Simulation summary

Task: estimate the EAM (force field) result for trigonal Ta3W2Ti (P3m1).
Answer: min. optical phonon freq. at Γ (imag. as negative) 105.2 cm⁻¹

Task: estimate the PBEsol result for tetragonal Ag2HgSiSe4 (I-42m) (+4.5% shear, axes [110] and [001]).
Answer: min. optical phonon freq. at Γ (imag. as negative) 16.78 cm⁻¹